Calculations on Ni1 O4 W1 [C2/m, #12] with r2SCAN+U yield a heat capacity Cv at 50 K of 15.6 J/(mol K), a heat capacity Cv at 100 K of 46.8 J/(mol K), a heat capacity Cv at 200 K of 88.8 J/(mol K), a heat capacity Cv at 298 K of 110.4 J/(mol K), a heat capacity Cv at 600 K of 136.2 J/(mol K) and a heat capacity Cv at 1000 K of 144.0 J/(mol K). When Ni1 O4 W1 (P2/c) is measured, the heat capacity is 29.1 cal/(mol K).
With r2SCAN, we obtain for Al1 Ga3 N4 [Cm, #8] a heat capacity Cv at 50 K of 11.2 J/(mol K), a heat capacity Cv at 100 K of 44.0 J/(mol K), a heat capacity Cv at 200 K of 97.6 J/(mol K), a heat capacity Cv at 298 K of 134.4 J/(mol K), a heat capacity Cv at 600 K of 178.4 J/(mol K) and a heat capacity Cv at 1000 K of 191.2 J/(mol K).
With r2SCAN+U, we obtain for Cr2 O5 Ti1 [Cmcm, #63] a heat capacity Cv at 50 K of 8.0 J/(mol K), a heat capacity Cv at 100 K of 40.0 J/(mol K), a heat capacity Cv at 200 K of 104.8 J/(mol K), a heat capacity Cv at 298 K of 142.4 J/(mol K), a heat capacity Cv at 600 K of 181.6 J/(mol K) and a heat capacity Cv at 1000 K of 192.8 J/(mol K).
Calculations on K2Zr(IO3)6 [R-3] with r2SCAN yield a heat capacity Cv at 50 K of 143 J/(mol K), a heat capacity Cv at 100 K of 286 J/(mol K), a heat capacity Cv at 200 K of 443 J/(mol K), a heat capacity Cv at 298 K of 526 J/(mol K), a heat capacity Cv at 600 K of 624 J/(mol K) and a heat capacity Cv at 1000 K of 653 J/(mol K).
With r2SCAN+U, we obtain for Sr2YMn3O8 [P4/mmm] a heat capacity Cv at 50 K of 43 J/(mol K), a heat capacity Cv at 100 K of 125 J/(mol K), a heat capacity Cv at 200 K of 237 J/(mol K), a heat capacity Cv at 298 K of 287 J/(mol K), a heat capacity Cv at 600 K of 332 J/(mol K) and a heat capacity Cv at 1000 K of 343 J/(mol K).
With r2SCAN, we obtain for Na5GdMo4O16 [I41/a] a heat capacity Cv at 50 K of 104 J/(mol K), a heat capacity Cv at 100 K of 257 J/(mol K), a heat capacity Cv at 200 K of 421 J/(mol K), a heat capacity Cv at 298 K of 499 J/(mol K), a heat capacity Cv at 600 K of 595 J/(mol K) and a heat capacity Cv at 1000 K of 627 J/(mol K).
With r2SCAN+rVV10, we obtain for Cs3LaY2S6 [C2/m] a heat capacity Cv at 50 K of 107 J/(mol K), a heat capacity Cv at 100 K of 199 J/(mol K), a heat capacity Cv at 200 K of 265 J/(mol K), a heat capacity Cv at 298 K of 283 J/(mol K), a heat capacity Cv at 600 K of 295 J/(mol K) and a heat capacity Cv at 1000 K of 298 J/(mol K).
Calculations on Ni1 Pd1 S4 [C2/c, #15] with r2SCAN+rVV10 yield a heat capacity Cv at 50 K of 29.4 J/(mol K), a heat capacity Cv at 100 K of 67.2 J/(mol K), a heat capacity Cv at 200 K of 112.2 J/(mol K), a heat capacity Cv at 298 K of 130.2 J/(mol K), a heat capacity Cv at 600 K of 144.0 J/(mol K) and a heat capacity Cv at 1000 K of 147.6 J/(mol K).
Calculations on Ba2 La1 O6 Ta1 [P21/c, #14] with r2SCAN yield a heat capacity Cv at 50 K of 62 J/(mol K), a heat capacity Cv at 100 K of 122 J/(mol K), a heat capacity Cv at 200 K of 184 J/(mol K), a heat capacity Cv at 298 K of 212 J/(mol K), a heat capacity Cv at 600 K of 238 J/(mol K) and a heat capacity Cv at 1000 K of 245 J/(mol K).
With r2SCAN, we obtain for Bi1 Mg2 O6 P1 [Pnma, #62] a heat capacity Cv at 50 K of 29 J/(mol K), a heat capacity Cv at 100 K of 69 J/(mol K), a heat capacity Cv at 200 K of 136 J/(mol K), a heat capacity Cv at 298 K of 175 J/(mol K), a heat capacity Cv at 600 K of 223 J/(mol K) and a heat capacity Cv at 1000 K of 239 J/(mol K).
With r2SCAN, we obtain for Gd1 K3 O8 P2 [P21/m, #11] a heat capacity Cv at 50 K of 57 J/(mol K), a heat capacity Cv at 100 K of 136 J/(mol K), a heat capacity Cv at 200 K of 211 J/(mol K), a heat capacity Cv at 298 K of 253 J/(mol K), a heat capacity Cv at 600 K of 312 J/(mol K) and a heat capacity Cv at 1000 K of 335 J/(mol K).
With r2SCAN+rVV10, we obtain for cinnabar-type HgSe [P3221, #154] a heat capacity Cv at 50 K of 28.4 J/(mol K), a heat capacity Cv at 100 K of 40.0 J/(mol K), a heat capacity Cv at 200 K of 46.8 J/(mol K), a heat capacity Cv at 298 K of 48.4 J/(mol K), a heat capacity Cv at 600 K of 49.6 J/(mol K) and a heat capacity Cv at 1000 K of 49.8 J/(mol K). Measurements on HgSe (F-43m) find a heat capacity of 49.8 J/(mol K) (300 K).